Calculated properties

LaRhSn (P-62m), (10-10) surface, ending in La over Rh / DFT-r2SCAN / tensile surface stress averaged over directions: 1.0 N/m
manganese diphosphide (MnP₂) (P6/mmm, hexagonal) / WC (remark: not the ground state) / net magnetic moment: 0.00 μB per atom
Al₄N₂AsSb (Pmm2, orthorhombic), -1% biaxial strain in the (100) plane / PET-OMAD-S (machine-learned potential) (remark: doubtful: it relaxed to a cell whose proportions differ from the given one's by over 8%) / energy relative to the unstrained cell: 0.871 meV/atom / mean in-plane stress, positive in tension: -0.912 GPa
TlSO₂Cl (P2₁, monoclinic) / r2SCAN+rVV10 / field gradient Vzz (Cl): 8.51 ×10²¹ V/m² / field gradient's asymmetry (Cl): 0.32 / quadrupole coupling size (Cl): 16.8 MHz / highest NQR line (Cl): 8.55 MHz
Cs₂TlAsF₆ (Fm3̄m, cubic) / DFT-r2SCAN / formation energy: -2.46 eV per atom
Ga₂GeO₅ (Pnnm, orthorhombic) / DFT-r2SCAN / electron Frohlich coupling: 1.51 / electron polaron binding: 109 meV / electron polaron mass: 0.42 m_e / hole Frohlich coupling: 5.92 / mean longitudinal polar phonon: 71 meV
P42/mnm IrO2(101) on C2/m Al2O3(100) / r2SCAN+rVV10 with HSE06 band edges (remark: this method failed a lab check: a barrier's change between two metals on one substrate) / electron barrier: 3.46 eV / hole barrier: 3.18 eV
(100) Ba₃Sr₂Sn₄O₁₃ surface (Cmcm, orthorhombic) / the study of adsorption in HSE06+D4 (starting from r2SCAN+rVV10's structures) / adsorption energy of CO by HSE06+D4: -0.63 eV
Zn8Al8BiAs7S8 (Cm) / r2SCANh / theoretical band gap: 1.56 eV
zinc telluride (ZnTe) (P6₃mc, hexagonal), started as P63mc (form 1) / DFT-r2SCAN / lattice constant a: 4.318 Å / lattice constant c: 21.23 Å / density: 5.611 g/cm³ / mean distance to the nearest neighbour: 2.645 Å / shortest distance from Zn to another atom: 2.644 Å [experiment: ZnTe (zincblende, F-43m): density = 5.65 g/cm³ (300 K)]
strontium hypophosphite (Sr(H₂PO₂)₂) (C2/c, monoclinic), (001)-oriented surface, HO termination above O, from the bulk band edges / r2SCAN+rVV10 / surface ionization energy: 7.35 eV
WTcO₄ (I4₁md, tetragonal) / DFT-r2SCAN (remark: the magnetic order is undecided) / largest atomic moment: 0.76 μB / magnetisation: 0.18 T / size of the spin polarisation at Fermi level: 71 % / lead of parallel spins over the best other order: 3 meV per magnetic atom